First-principles data

Ta3K2Br9 (C2/m, no. 12)
functional: HSEsol
calculated band gap: 1.86 eV

ordered In0.5Ga0.5Se (R3m, no. 160)
functional: HSE06+D3
calculated band gap: 1.25 eV

ZnCu2Si (R-3m, no. 166)
functional: HSE06
calculated band gap: 0.00 eV

LaSn3SiP3S12 (P1)
functional: r²SCAN
calculated band gap: 2.15 eV